NiCu2Hg in P4/mmm by DFT (LDA) → average volume per atom 13 A^3/atom
Pt2H in P-4m2 by r2SCAN+rVV10 → average volume per atom 11 A^3/atom
Au2BiSn in P-6m2 by DFT-PBE → average volume per atom 25 A^3/atom
BeAlB in F-43m by DFT-r2SCAN → average volume per atom 10 A^3/atom